Calculated properties

compound, space group, method, result
MgFeO(PO4), "Cc, #9", r2SCAN+U shifted to the HSE06 gap, "E_onset (direct absorption, α = 1/μm) 3.59 eV; calculated absorption onset relative to the band gap 0.02 eV; E_onset (direct absorption, α = 10/μm) 3.89 eV; α at 589 nm (direct transitions only) 0.00 per μm; ideal solar cell efficiency for a 0.5 μm thick absorber with direct absorption only 0.7 %"
cerium sulfide CeS3, "P2_1/m, #11", r2SCAN+rVV10, calculated lowest direct bandgap 0.90 eV